Calculated properties

According to PBEsol, with HSE06's band energies, tetragonal AlCuS₂ (P4̄m2) (carriers: holes) has an acoustic phonons' share of the holes' resistance, to the nearest 5% of 5 % and a holes' density-of-states mass on HSE06's bands of 1.39 mₑ.